Calculated properties

According to DFT (r2SCAN), Au1 Ni8 Sc3 [R3m, #160] has a density of states at the Fermi energy of 0.67 per eV per atom. According to r²SCAN+rVV10, Cr2 O8 Pb1 Tl2 [R3̄m, #166] has a ΔE_f of -1.69 eV/atom. According to r²SCAN+SOC, electrons in Y2Ti2O5S2 [I4/mmm] (remark: The undoped crystal's own electrons and holes change the coefficient by 10 μV/K or more up to 10¹⁸ per cm³ at 900 K, and the second set's often at heavier doping and lower temperature too. Those values hang on the gap, and on giving electrons and holes the same relaxation time. r2SCAN usually makes a gap too narrow. HSE06 gives these bands a gap of 1.91 eV) has a Seebeck coefficient at 600 K and a carrier concentration of 1e+18 cm⁻³ of -635 uV/K, a Seebeck coefficient at 600 K and a carrier concentration of 1e+19 cm⁻³ of -437 uV/K, a Seebeck coefficient at 600 K and a carrier concentration of 1e+20 cm⁻³ of -240 uV/K and a Seebeck coefficient at 600 K and a carrier concentration of 1e+21 cm⁻³ of -63 uV/K. According to r²SCAN+rVV10, Te1 Tl1 [Fm3̄m, #225] has a bulk modulus B of 41 GPa. According to r²SCAN+D3(BJ)-ATM, C2 O1 Ti6 [P4₂/mnm, #136] has a volume per atom of 12.6 Å3/atom. At the r²SCAN+SOC level, CB electrons in Ca1 La2 N6 Ta2 [I4/mmm, #139] (remark: The undoped crystal's own electrons and holes change the coefficient by 10 μV/K or more up to 10¹⁹ per cm³ at 600 K and up to 10¹⁹ at 900 K, and the second set's often at heavier doping and lower temperature too. Those values hang on the gap, and on giving electrons and holes the same relaxation time. r2SCAN usually makes a gap too narrow. HSE06 gives these bands a gap of 0.78 eV) shows a Seebeck coefficient at 600 K and a carrier concentration of 1e+18 cm⁻³ of -215 uV/K, a Seebeck coefficient at 600 K and a carrier concentration of 1e+19 cm⁻³ of -276 uV/K, a Seebeck coefficient at 600 K and a carrier concentration of 1e+20 cm⁻³ of -144 uV/K and a Seebeck coefficient at 600 K and a carrier concentration of 1e+21 cm⁻³ of -51 uV/K. At the r²SCAN+rVV10 level, Br6 Fr2 K1 Sc1 [Fm3̄m, #225] shows an E_above_hull of 4 meV/atom, a ρ of 4.51 g/cm³ and a heat of formation with spin-orbit effects included of -2.028 eV/atom. At the DFT (r2SCAN) level, Au3 Ga4 Rh1 Y2 [P4̄m2, #115] shows a volume per atom of 18.9 Å3/atom. According to r²SCAN+rVV10, Ba2 Ni1 [C2/m, #12] has a ρλ along the worst axis of 81.2 ×10⁻¹⁶ Ω m². According to DFT (r2SCAN), TlRhF4 [C2/c] has a rate of change of the band gap with pressure of 26.5 meV/GPa, a calculated V(dE_g/dV) of -1.29 eV, a calculated hydrostatic deformation potential of the lowest direct gap (dE/d ln V) of -2.33 eV and a bulk modulus of elasticity of 48.9 GPa. At the r²SCAN+rVV10 shifted to the HSE06 gap level, Ag3 Hf1 Rb1 Se4 [P4̄3m, #215] shows a direct contribution to the absorption coefficient at 589 nm of 0.00 per μm and a η_max of an ideal 0.5 μm thick solar cell (direct transitions only) of 4.0 %. At the DFT (r2SCAN) level, Fe2 P1 Si1 Zr1 [I4mm, #107] shows a principal EFG component V_zz at the Zr site of -5.68 ×10²¹ V/m², a quadrupole asymmetry parameter for zirconium of 0.00, a magnitude of e²qQ/h at the Zr site of 24.2 MHz, a frequency of the uppermost Zr NQR line of 7.25 MHz, a principal EFG component V_zz at the Fe site of 1.17 ×10²¹ V/m² and a quadrupole asymmetry parameter for iron of 0.37. According to DFT (r2SCAN), Hf1 Mg1 Ti1 [Cmcm, #63] has a ⟨q_Bader⟩(Mg) of 1.13 e, a ⟨q_Bader⟩(Hf) of -1.23 e and a ⟨q_Bader⟩(Ti) of 0.10 e. According to r²SCAN+rVV10, Br3 Cl3 I1 Nb3 Se1 [P3m1, #156] has a principal EFG component V_zz at the I site of -4.49 ×10²¹ V/m², a quadrupole asymmetry parameter for iodine of 0.00, a magnitude of e²qQ/h at the I site of 74.6 MHz, a frequency of the uppermost I NQR line of 22.4 MHz, a principal EFG component V_zz at the Br site of 17.6 ×10²¹ V/m² and a quadrupole asymmetry parameter for bromine of 0.92. According to DD-RSH-CAM, N on Se's site in Cu3In2GaSe6 [C2] (site 4c at 0.23 0.13 -0.0) has an acceptor ionization energy (0/1-) of 0.04 eV and a (0/1-) level's depth below the conduction band minimum of 1.34 eV. At the r²SCAN+U level, Ca1 F6 Mo1 [R3̄, #148] shows a ρ of 3.18 g/cm³ and a formation energy with respect to competing phases of -29 meV/atom. According to r²SCAN+rVV10, Br6 Cd1 Li2 Pb1 [R3, #146] has an E_above_hull of 37 meV/atom, a cohesive energy per atom of 2.94 eV/atom, a ρ of 4.95 g/cm³ and a heat of formation with spin-orbit effects included of -1.257 eV/atom. At the HISS level, Cr1 Na1 S4 Ti1 [Cm, #8] (under 2.5 GPa pressure) shows a largest local magnetic moment (spin contribution) of 2.935 μ_B. At the r²SCAN+SOC level, CB electrons in Ge1 Na2 O6 Te1 [P3̄1c, #163] shows a largest ratio of power factor to scattering time at room temperature of 2.8 ×10¹⁰ W/(m K² s), a largest ratio of power factor to scattering time at 600 K of 8.2 ×10¹⁰ W/(m K² s) and a largest ratio of power factor to scattering time at 900 K of 14 ×10¹⁰ W/(m K² s). According to r²SCAN+rVV10, tin monosulfide monolayer in contact with palladium(110) (remark: the sheet didn't stay whole) has an unrelaxed work of adhesion of 2.847 J/m2, a height of the monolayer above the substrate surface of 1.388 Å, a work function Φ of the contact of 4.866 eV and a vacuum-level shift ΔE_vac upon sheet adsorption of -0.836 eV. At the PET-OMAD-S (machine-learned potential) level, Se4 Te1 Zn5 [R3m, #160] (remark: without LO-TO splitting) shows a top zone-centre optical mode of 236 cm⁻¹. At the DFT (r2SCAN) level, the (105) surface plane of Fe2 Rh1 [I4/mmm, #139] shows an electron work function of 4.35 eV. According to r²SCAN+U, Ba5 Ho8 Mn4 O21 [I4/m, #87] has a c_V(298 K) of 0.313 J g⁻¹ K⁻¹. According to BEEF-vdW, Bi1 La3 Se2 [P3̄m1, #164] (+1% biaxial strain parallel to (0001)) has a calculated energy gap of 0.00 eV. According to DFT (r2SCAN), Mn1 Ni1 Ta4 [I422, #97] has a Drude plasma energy ħΩ_p of 2.86 eV, a root-mean-square Fermi velocity of 2.59 ×10⁵ m/s, a resistivity–mean free path product (ρλ) of 17.0 ×10⁻¹⁶ Ω m², a lowest plasma frequency ω_p of 2.69 eV, a largest principal plasma frequency of 3.19 eV and a resistivity × MFP along the best axis of 13.8 ×10⁻¹⁶ Ω m². According to DFT (r2SCAN), ZnP [P-1] has a principal EFG component V_zz at the Zn site of 11.2 ×10²¹ V/m², a quadrupole asymmetry parameter for zinc of 0.26, a magnitude of e²qQ/h at the Zn site of 33.0 MHz, a frequency of the uppermost Zn NQR line of 9.77 MHz, a principal EFG component V_zz at the P site of 9.02 ×10²¹ V/m² and a quadrupole asymmetry parameter for phosphorus of 0.24. According to r²SCAN shifted to the HSE06 gap, SrPaO2N [I4/mcm] has a static refractive index n(0) of 2.15, an optical dielectric constant of 4.63, an index of refraction at 589 nm of 2.21, a static electronic birefringence of 0.307, a birefringence (λ = 589 nm) of 0.340 and an Abbe number of 29. According to r²SCAN+rVV10, Hg2 I1 Sb3 [C2/c, #15] has a principal EFG component V_zz at the I site of -10.5 ×10²¹ V/m², a quadrupole asymmetry parameter for iodine of 0.24, a magnitude of e²qQ/h at the I site of 174 MHz and a frequency of the uppermost I NQR line of 51.6 MHz. At the DFT (r2SCAN) level, Eu2Cu6P5 [I4/mmm] shows an imaginary part of the dielectric constant due to interband transitions at 3 eV of 13 and an imaginary part of the dielectric constant due to interband transitions at 5 eV of 8.4. At the DFT (r2SCAN) level, Ag8 Al4 Y1 [I4/mmm, #139] (remark: metallic, and in good metals electrons carry most of the heat) shows a Pugh's ductility index (B/G) of 2.74, a longitudinal elastic wave velocity (v_l) of 4.42 km/s, a S-wave velocity V_S of 2.19 km/s, an average elastic wave velocity v_m of 2.46 km/s, a characteristic Debye temperature Θ of 281 K and a minimal lattice thermal conductivity (k_min) of 0.72 W/mK. At the DFT-PBEsol level, Ag1 Lu2 Sc3 Se8 [R3m, #160] shows a wavenumber of the lowest-lying optical phonon at the Brillouin zone centre (negative if imaginary) of 46.93 cm⁻¹. At the hybrid DFT (HSE06) level, Rb3Au3As2 [R-3m] shows a calculated smallest direct gap of 1.89 eV, a calculated band gap with SOC of 1.61 eV and a calculated lowest direct bandgap including spin-orbit interaction of 1.64 eV.